Calculated properties

We ran r2SCAN on KBaB5O9 (space group P21/c) (at 600 K) and found that its median velocity of phonons carrying heat along the worst-conducting direction is 1.2 km/s and its median relaxation time of heat-carrying phonons along the lowest-κ direction is 2.6 ps.
When rhombohedral ordered SrSe0.5Te0.5 (space group R-3m) is calculated with PET-OMAD-S (machine-learned potential), the bulk modulus K is 35 GPa.